Calculated properties

An isolated sheet of monoclinic HfSnS₄ (C2/m) (1L nanosheet) was studied in DFT-LDA, where its E_vac − E_CBM equals 6.6 eV. Within DFT (PBEsol), bcc Rb is found to have a density of states N(E) averaged over approximately EF ± 0.2 eV of 0.892 states/eV per atom, a ⟨vF⟩ of 7.290 10⁵ m/s, a c11 of 3.20 GPa, a c12 of 2.87 GPa and a c44 of 2.25 GPa. In experiments on it, the C11 is 2.96 GPa (bcc), the C12 is 2.5 GPa (cubic, single crystal, 170 K) and the C44 is 1.71 GPa (cubic, single crystal, 170 K).